At the DFT (r2SCAN) level, Nb2Pd3Se8 (space group Pbam) shows a vibrational free energy at 50 K of 31 meV/atom, a vibrational free energy at 100 K of 27 meV/atom, a vibrational free energy at 200 K of 8 meV/atom, a vibrational free energy at 298 K of -23 meV/atom, a vibrational free energy at 600 K of -158 meV/atom and a vibrational free energy at 1000 K of -396 meV/atom.